Simulation summary

r2SCAN gives calcium bismuth fluoride (CaBi<sub>2</sub>F<sub>8</sub>) (I4/mmm) a stiffness matrix element C<sub>11</sub> of 102 GPa, a stiffness matrix element C<sub>12</sub> of 76.7 GPa, a stiffness matrix element C<sub>13</sub> of 36.2 GPa, a stiffness matrix element C<sub>33</sub> of 105 GPa, a stiffness matrix element C<sub>44</sub> of 20.0 GPa and a stiffness matrix element C<sub>66</sub> of 39.6 GPa.
r²SCAN+rVV10 predicts that Bi2Te3-type indium(III) telluride has a stiffness matrix element C<sub>11</sub> of 80.3 GPa, a stiffness matrix element C<sub>12</sub> of 30.5 GPa, a stiffness matrix element C<sub>13</sub> of 20.8 GPa, a stiffness matrix element C<sub>33</sub> of 36.2 GPa, a stiffness matrix element C<sub>44</sub> of 11.8 GPa and a stiffness matrix element C<sub>14</sub> of -2.2 GPa.
r²SCAN+rVV10 predicts that C12H6N4O2Zn (Pc) has a stiffness matrix element C<sub>44</sub> of 12.8 GPa, a stiffness matrix element C<sub>55</sub> of 9.4 GPa, a stiffness matrix element C<sub>66</sub> of 18.4 GPa, a stiffness matrix element C<sub>15</sub> of -4.8 GPa, a stiffness matrix element C<sub>25</sub> of -12.5 GPa and a stiffness matrix element C<sub>35</sub> of -8.3 GPa.
r²SCAN+rVV10 predicts that Sr2(CN2)I2 (C2/m) has a stiffness matrix element C<sub>46</sub> of 1.6 GPa.
r2SCAN predicts that zirconium manganese silicide (Zr<sub>2</sub>Mn<sub>3</sub>Si<sub>4</sub>) (P2<sub>1</sub>/c) has a stiffness matrix element C<sub>46</sub> of -5.9 GPa.
r2SCAN gives hafnium rhodium arsenide (HfRh<sub>5</sub>As) (P4/mmm) a stiffness matrix element C<sub>11</sub> of 337 GPa, a stiffness matrix element C<sub>12</sub> of 164 GPa, a stiffness matrix element C<sub>13</sub> of 174 GPa, a stiffness matrix element C<sub>33</sub> of 309 GPa, a stiffness matrix element C<sub>44</sub> of 109 GPa and a stiffness matrix element C<sub>66</sub> of 145 GPa.
r2SCAN gives the Y-Zr-Zn compound YZr<sub>3</sub>Zn<sub>4</sub> (R-3m) a stiffness matrix element C<sub>11</sub> of 172 GPa, a stiffness matrix element C<sub>12</sub> of 71.9 GPa, a stiffness matrix element C<sub>13</sub> of 53.2 GPa, a stiffness matrix element C<sub>33</sub> of 181 GPa, a stiffness matrix element C<sub>44</sub> of 38.4 GPa and a stiffness matrix element C<sub>14</sub> of -21.5 GPa.
r²SCAN+rVV10 gives magnesium gallium selenide (Mg<sub>3</sub>Ga<sub>2</sub>Se<sub>6</sub>) (R3) a stiffness matrix element C<sub>11</sub> of 56.0 GPa, a stiffness matrix element C<sub>12</sub> of 25.3 GPa, a stiffness matrix element C<sub>13</sub> of 24.4 GPa, a stiffness matrix element C<sub>33</sub> of 80.1 GPa, a stiffness matrix element C<sub>44</sub> of 16.0 GPa and a stiffness matrix element C<sub>14</sub> of -0.1 GPa.
r2SCAN predicts that the Y-Ni-In compound Y<sub>4</sub>Ni<sub>2</sub>In<sub>5</sub> (P2/m) has a stiffness matrix element C<sub>44</sub> of 40.7 GPa, a stiffness matrix element C<sub>55</sub> of 30.2 GPa, a stiffness matrix element C<sub>66</sub> of 47.8 GPa, a stiffness matrix element C<sub>15</sub> of -5.3 GPa, a stiffness matrix element C<sub>25</sub> of -0.2 GPa and a stiffness matrix element C<sub>35</sub> of 3.5 GPa.
r2SCAN gives the Mn-Ru compound Mn<sub>3</sub>Ru (Immm) a stiffness matrix element C<sub>11</sub> of 158 GPa, a stiffness matrix element C<sub>12</sub> of 128 GPa, a stiffness matrix element C<sub>13</sub> of 122 GPa, a stiffness matrix element C<sub>22</sub> of 221 GPa, a stiffness matrix element C<sub>23</sub> of 38.1 GPa and a stiffness matrix element C<sub>33</sub> of 218 GPa.
r2SCAN predicts that iron ruthenium phosphide (FeRuP<sub>4</sub>) (P2/m) has a stiffness matrix element C<sub>44</sub> of 107 GPa, a stiffness matrix element C<sub>55</sub> of 191 GPa, a stiffness matrix element C<sub>66</sub> of 202 GPa, a stiffness matrix element C<sub>15</sub> of -11.2 GPa, a stiffness matrix element C<sub>25</sub> of -7.7 GPa and a stiffness matrix element C<sub>35</sub> of 21.7 GPa.
r2SCAN gives vanadium germanide (V<sub>6</sub>Ge<sub>5</sub>) (Ibam) a stiffness matrix element C<sub>11</sub> of 274 GPa, a stiffness matrix element C<sub>12</sub> of 83.4 GPa, a stiffness matrix element C<sub>13</sub> of 41.9 GPa, a stiffness matrix element C<sub>22</sub> of 249 GPa, a stiffness matrix element C<sub>23</sub> of 37.5 GPa and a stiffness matrix element C<sub>33</sub> of 265 GPa.
r2SCAN gives scandium cobalt nickel silicide (ScCoNiSi<sub>2</sub>) (I-4m2) a stiffness matrix element C<sub>11</sub> of 251 GPa, a stiffness matrix element C<sub>12</sub> of 77.0 GPa, a stiffness matrix element C<sub>13</sub> of 118 GPa, a stiffness matrix element C<sub>33</sub> of 280 GPa, a stiffness matrix element C<sub>44</sub> of 91.9 GPa and a stiffness matrix element C<sub>66</sub> of 89.7 GPa.
r2SCAN gives ZnV<sub>4</sub>GeN<sub>2</sub> (P-6m2) a stiffness matrix element C<sub>11</sub> of 256 GPa, a stiffness matrix element C<sub>12</sub> of 54.5 GPa, a stiffness matrix element C<sub>13</sub> of 84.7 GPa, a stiffness matrix element C<sub>33</sub> of 262 GPa and a stiffness matrix element C<sub>44</sub> of 104 GPa.
r2SCAN predicts that lanthanum tantalum oxide (LaTa<sub>3</sub>O<sub>9</sub>) (Pnma) has a stiffness matrix element C<sub>44</sub> of 74.0 GPa, a stiffness matrix element C<sub>55</sub> of 109 GPa and a stiffness matrix element C<sub>66</sub> of 99.8 GPa.
r2SCAN gives NaGe6As6 (C2/m) a stiffness matrix element C<sub>44</sub> of 9.8 GPa, a stiffness matrix element C<sub>55</sub> of 15.0 GPa, a stiffness matrix element C<sub>66</sub> of 19.1 GPa, a stiffness matrix element C<sub>15</sub> of -1.2 GPa, a stiffness matrix element C<sub>25</sub> of -6.3 GPa and a stiffness matrix element C<sub>35</sub> of 3.6 GPa.